Calculated properties

Compound & Space group & Case & Method & Remark & Result \\
\hline
Ru2YLaSi2 & P4mm & Sr_La, with 12.5% strontium & r2SCAN meta-GGA & - & a-axis lattice constant 4.230 Å; c 6.883 Å; average distance from the dopant site to its 10 nearest neighbors 3.265 Å; relative change in volume per atom 0.361 % \\
CsKScBiTe4 & P2/m & - & DFT (PBEsol) & - & static εr 20.9 \\
BiGeSbO6 & P-31c & - & r2SCAN meta-GGA & - & vibrational Helmholtz free energy at 50 K 69 meV atom⁻¹; vibrational Helmholtz free energy at 100 K 67 meV atom⁻¹; vibrational Helmholtz free energy at 200 K 58 meV atom⁻¹; vibrational Helmholtz free energy at 298 K 41 meV atom⁻¹; vibrational Helmholtz free energy at 600 K -44 meV atom⁻¹; vibrational Helmholtz free energy at 1000 K -213 meV atom⁻¹ \\
WSrO4 & P4/nbm & Nb_W & HSE06 hybrid DFT & - & (-/+) thermodynamic transition level above the valence band edge 1.79 eV; (-/+) thermodynamic transition level below the conduction band edge 3.55 eV \\
La6Sb5As & C2/m & - & r²SCAN+rVV10 & - & C11 103 GPa; C12 30.6 GPa; C13 43.6 GPa; C22 103 GPa; C23 43.6 GPa; C33 89.6 GPa \\
Sn3Pt12Ti & P4/mmm & Ga_Sn (site 1 of 2), 1 in every 6 substituted & PET-OMat-S (machine-learned potential) & - & substitution energy -0.35 eV \\
Al2Y4O & I4/mmm & - & phonons alone in r²SCAN, at 300 K & - & electron mean free path λ at 300 K (r2SCAN, with any SOC correction) 6.5 nm; resistivity due to phonon scattering at 300 K, calculated with the r2SCAN functional and any correction for spin-orbit interaction 112.09 μΩ cm \\
cubic InP(110)/tetragonal AlGaAs2(100) [zincblende (110)] heterostructure & - & - & r²SCAN+rVV10 with HSE06 band edges & not checked against measurements & ΔEv (InP relative to AlGaAs2) -0.16 eV; ΔEc (InP relative to AlGaAs2) -0.52 eV \\
Ga2SiSe & I-42d & +1% biaxial (100) strain at constant perpendicular cell length & r2SCAN meta-GGA & - & lowest q = 0 optical phonon frequency ν_opt (minus sign if imaginary) 74.86 cm⁻¹; mean electronic dielectric constant ε∞ 11.18; directionally averaged long-wavelength refractive index 3.343 \\
TaNi3 & P21/m & - & BLYP & - & ΔHf -0.36 eV/atom \\
RbCuNpS3 & Cmcm & - & r2SCAN meta-GGA & - & number of 4p electrons per rubidium atom in filled states 6.0; Rb 4p-band center vs. VBM (occupied states) -10.78 eV; number of 3d electrons per copper atom in filled states 9.7; Cu 3d-band center vs. VBM (occupied states) -1.94 eV; number of 6d electrons per neptunium atom in filled states 2.4; number of 5f electrons per neptunium atom in filled states 4.0 \\
Zn2Rh5Cr & I4/mmm & - & r2SCAN meta-GGA & - & width of the hyperbolic frequency range 0.00 eV; average imaginary part of the interband relative permittivity (800–2500 nm) 68 \\